Computed values

Crystal	Space group	Method	Result
Y3Ni2Hg3	P-62m	r²SCAN	unit cell volume (Z = 1) 171.1 Å³
HfTi3N4	Pm-3m	r²SCAN	unit cell volume 80.96 Å³; number of formula units Z 1; volume per atom 10.12 Å³